First-principles data

1. PtHg4 in Im-3m, holes: r2SCAN with spin–orbit coupling (remark: The undoped crystal's own electrons and holes change the coefficient by 10 μV/K or more up to 10²¹ per cm³ at 300 K, up to 10²¹ at 600 K and up to 10²¹ at 900 K, and the second set's often at heavier doping and lower temperature too. Those values hang on the overlap, and on giving electrons and holes the same relaxation time. HSE06 gives these bands no gap) Seebeck coefficient at 600 K (doping 1e+18 per cm³) 32 μV/K, Seebeck coefficient at 600 K (doping 1e+19 per cm³) 32 μV/K, Seebeck coefficient at 600 K (doping 1e+20 per cm³) 32 μV/K, Seebeck coefficient at 600 K (doping 1e+21 per cm³) 24 μV/K